First-principles data

Ba3Ir2O9 [R-3c] by r²SCAN => E_form -1.91 eV/atom
ZrAlB4 [Pmmm], 1 + 1 superlattice by MS-PBEl => E_form -0.46 eV/atom
Na2PtCl6 [P2_1/c] by r²SCAN => E_form -1.33 eV/atom; vs measured: Na2PtCl6 (phase not stated): formation enthalpy = -273.6 kcal/mol (298 K)
Yb3Sn5 [Cmcm] by r²SCAN => E_form -0.59 eV/atom
cubic lanthanum oxide by r2SCAN+D3 => E_form -3.71 eV/atom; vs measured: La2O3 (A-type, P-3m1): formation enthalpy = -3.719 eV/atom
Mn2ZrWO8 [Cmmm] by r2SCAN+U => E_form -2.49 eV/atom
Ba2PtNi3 [R-3m] by r2SCAN+rVV10 => E_form -0.13 eV/atom
NdAlGe [I4_1md] by optB86b-vdW => E_form -0.72 eV/atom